Ni₄ScSn(111) (space group F4̄3m), slab: large; RPBE; RPBE-calculated carbon adsorption energy ΔE_C* 2.04 eV; RPBE-calculated oxygen adsorption energy ΔE_O* -0.37 eV; carbon adsorption energy minus oxygen adsorption energy calculated with the RPBE functional 2.41 eV
Nd3Au3Bi4 (space group I-43d), (110) surface; RPBE (remark: relaxed again to a volume 12% larger than its try's); RPBE-calculated carbon adsorption energy ΔE_C* 3.56 eV